Calculated properties

## interface between BeTi and HfSiO4
r2SCAN meta-GGA results
remark: a learned potential made the glass; this method failed a lab check: effective work function on HfO₂
effective metal work function: 3.84 eV

## Cu1 Ni2 V1 [P4/mmm, #123]
r2SCAN meta-GGA results
real part of the dielectric function at 633 nm: -5.0
imaginary relative permittivity (2nk) at 633 nm: 24

## Co4 Fe3 Sn2 [P-3m1, #164]
PBEsol+DMFT results
largest long-lived d-shell local moment in the paramagnetic state: 2.589 Bohr magnetons
maximum short-time (τ = 0) d-shell moment: 2.771 Bohr magnetons

## PaReAl2 [P21/m]
r2SCAN meta-GGA results
interband part of Im ε(ω) at a photon energy of 3 eV: 20
interband part of Im ε(ω) at a photon energy of 5 eV: 9.8

## Bi1 Ni1 O6 Sr2 [I4/m, #87]
r²SCAN+U results
pressure coefficient of the band gap dE_g/dP: -26.9 meV/GPa
computed volume deformation potential of the band gap aV: 3.50 eV
computed hydrostatic deformation potential of the lowest direct gap (dE/d ln V): -1.23 eV
logarithmic volume derivative of the magnetic moment: 1.50
B: 130 GPa

## P4 Rh4 Zr3 [Immm, #71]
r2SCAN meta-GGA results
real part of the dielectric function at 633 nm: 11
imaginary relative permittivity (2nk) at 633 nm: 22

## Pd3CuAu4 [C2/m]
r2SCAN meta-GGA results
unscreened free-electron (Drude) plasma energy: 6.22 eV
minimum unscreened plasma energy over polarizations: 5.87 eV
energy of the lowest plasmon mode: 22.48 eV
localized surface plasmon resonance quality factor −ε1/ε2 at 633 nm: 0.43
αs (opaque sample): 35 %
visible light transmission (VLT) through a 10 nm film: 29 %

## Ag2 Ba1 Sr1 [Fm-3m, #225]
r2SCAN meta-GGA results
remark: metallic, and in good metals electrons carry most of the heat
B/G: 2.12
longitudinal speed of sound: 2.83 km s⁻¹
transverse sound velocity: 1.52 km s⁻¹
average sound speed v_avg: 1.70 km s⁻¹
Debye temp.: 160 K
amorphous limit of the lattice thermal conductivity: 0.32 W/mK